First-principles data

| Crystal | Symmetry | System | Theory | Result |
|---|---|---|---|---|
| rhombohedral perovskite potassium metaniobate | - | point defect Zn_Nb, on 1 of 7 sublattice sites | r2SCAN meta-GGA | substitution energy 10.95 eV |
| monoclinic Zr4CN3 | Pm, No. 6 | same cell size and shape as Nb4CN3 | GGA-PBEsol | density of states within about 0.2 eV of the Fermi level 0.301 states/eV per atom |